crystal & symmetry & functional & result \\
\hline
Nb2PtS5 & C2/m & r²SCAN & mean Bader charge on platinum atoms 0.20 e; mean Bader charge on niobium atoms 1.75 e; mean Bader charge on sulfur atoms -0.74 e \\
KNO3 phase IV & Pnma & r²SCAN & mean Bader charge on potassium atoms 0.90 e; mean Bader charge on nitrogen atoms 0.89 e; mean Bader charge on oxygen atoms -0.60 e \\
triclinic In$_{2}$SiSe$_{3}$ & #2 & r²SCAN+rVV10 & mean Bader charge on indium atoms 0.59 e; mean Bader charge on silicon atoms 2.20 e; mean Bader charge on selenium atoms -1.12 e \\
rhombohedral Zr$_{2}$WCo$_{3}$ & #166 & r²SCAN & mean Bader charge on zirconium atoms 1.42 e; mean Bader charge on tungsten atoms -0.57 e; mean Bader charge on cobalt atoms -0.75 e \\
MnIBr4 & C2/c & r²SCAN+U+rVV10 & mean Bader charge on manganese atoms 1.38 e; mean Bader charge on iodine atoms 0.44 e; mean Bader charge on bromine atoms -0.46 e \\
tetragonal MgHf$_{2}$Ag & #99 & r²SCAN & mean Bader charge on magnesium atoms 1.40 e; mean Bader charge on silver atoms -1.48 e \\
Ag3Br5 & P-1 & r²SCAN+rVV10 & mean Bader charge on silver atoms 0.53 e; mean Bader charge on bromine atoms -0.32 e \\
rhombohedral YSbSe$_{3}$ & #148 & r²SCAN+rVV10 & mean Bader charge on yttrium atoms 1.96 e; mean Bader charge on antimony atoms 1.14 e; mean Bader charge on selenium atoms -1.03 e \\
Sc2ZrAlN & P4/mmm & r²SCAN & mean Bader charge on scandium atoms 1.44 e; mean Bader charge on zirconium atoms 1.15 e; mean Bader charge on aluminum atoms -1.94 e; mean Bader charge on nitrogen atoms -2.08 e \\
triclinic C$_{14}$H$_{30}$O$_{22}$S$_{2}$Zn & #2 & r²SCAN+rVV10 & mean Bader charge on zinc atoms 1.44 e; mean Bader charge on hydrogen atoms 0.53 e; mean Bader charge on carbon atoms 0.29 e; mean Bader charge on oxygen atoms -1.29 e; mean Bader charge on sulfur atoms 3.38 e \\
Sc5Ga2Bi2 & Cmce & r²SCAN & mean Bader charge on scandium atoms 1.47 e; mean Bader charge on gallium atoms -2.00 e; mean Bader charge on bismuth atoms -1.68 e \\
orthorhombic K$_{2}$CrOF$_{5}$ & #63 & r²SCAN+U & mean Bader charge on potassium atoms 0.91 e; mean Bader charge on chromium atoms 2.33 e; mean Bader charge on oxygen atoms -0.62 e; mean Bader charge on fluorine atoms -0.71 e \\